First-principles data

At the DFT (PBEsol) level, Al5Cu2Ru2Ni [Cm] shows a volume of the conventional unit cell (Z = 2) of 278.8 Å³. At the DFT (r2SCAN) level, Ga2Co2YB [P4/mmm] shows a volume of the conventional unit cell (6 atoms) of 83.76 Å³. At the DFT (PBEsol) level, Al3InO6 [Cm] shows a volume of the conventional unit cell (20 atoms) of 211.5 Å³. According to DFT (PBEsol), TaZr2Ge2 [P4/mbm] has a volume of the conventional unit cell of 179.2 Å³, a number of formula units Z of 2 and a volume per atom of 17.92 Å³. According to DFT (r2SCAN), Al12TlNi18Te2 [P4/mmm] has a volume of the conventional unit cell (Z = 1) of 439.9 Å³. According to r2SCAN+rVV10, Rb2WSe4 [Pnma] has a volume of the conventional unit cell (28 atoms) of 922.9 Å³. At the DFT (LDA) level, alpha-lead(IV) oxide [Pbcn] (remark: doubtful: it relaxed to a cell whose proportions differ from the given one's by over 8%) shows a volume of the conventional unit cell (Z = 4) of 156.4 Å³. At the rev-vdW-DF2 level, GaBiSe [R-3m] shows a volume of the conventional unit cell (hexagonal axes, Z = 6) of 468.2 Å³.